We ran r²SCAN on La3Co7C2 in R-3m and found that its resistivity times mean free path along worst axis is 106 ×10⁻¹⁶ Ω m².

We ran r²SCAN on beta-TiFeH in Pmma and found that its resistivity times mean free path along worst axis is 15.8 ×10⁻¹⁶ Ω m² and its spin polarisation of current is 66 %.

When Sr3Mn2GaO9 in P-3m1 is calculated with r2SCAN+U, the resistivity times mean free path along worst axis is 43.9 ×10⁻¹⁶ Ω m² and the spin polarisation of current is -100 %.

We ran r²SCAN on Zr5Co2In4 in Pbam and found that its resistivity times mean free path along worst axis is 168 ×10⁻¹⁶ Ω m².

We ran r²SCAN on UPu2N4 in Pbam and found that its resistivity times mean free path along worst axis is 78.3 ×10⁻¹⁶ Ω m² and its spin polarisation of current is 100 %.

We ran r²SCAN on Sr4Sn5Si2 in P2/m and found that its resistivity times mean free path along worst axis is 33.9 ×10⁻¹⁶ Ω m².

We ran r²SCAN on La6YMg5 in Cmmm and found that its resistivity times mean free path along worst axis is 27.8 ×10⁻¹⁶ Ω m².

When ZnSc6Se5 in C2/m is calculated with r²SCAN, the resistivity times mean free path along worst axis is 24.8 ×10⁻¹⁶ Ω m².

When La2Ir2Ge2C in C2/m is calculated with r²SCAN, the resistivity times mean free path along worst axis is 27.8 ×10⁻¹⁶ Ω m².

When BaMgAgSb2 in I-4m2 is calculated with r2SCAN+rVV10, the resistivity times mean free path along worst axis is 41.3 ×10⁻¹⁶ Ω m².

We ran r²SCAN on Ca9Sn3N2 in P-3m1 and found that its resistivity times mean free path along worst axis is 48.4 ×10⁻¹⁶ Ω m² and its spin polarisation of current is -19 %.

We ran r²SCAN on NbV2Al4 in I4/mmm and found that its resistivity times mean free path along worst axis is 29.8 ×10⁻¹⁶ Ω m².